r2SCAN+rVV10 run on CdIn₂SnAs₄ in No. 121 finished: shear modulus = 26.9 GPa, Young's modulus = 70.0 GPa, Poisson ratio = 0.30, density = 5.63 g/cm³, hydrostatic bulk modulus = 58.7 GPa, universal anisotropy index = 0.73
hybrid DFT (HSE06) run on Pb6STe4Se in Cm (remark: doubtful: the cells may differ in a second way, such as a distortion that only some of them made, so their differences needn't come from the stated change) finished: volume = 32.3 Å³ per atom
DFT (r2SCAN) run on Sr₆CuAg in No. 163 finished: density = 3.14 g/cm³, energy above competing phases = 50 meV/atom, states at Fermi level = 0.79 per eV per atom
r2SCAN+U run on CaMnO₂Br in No. 12 finished: formation energy = -2.40 eV per atom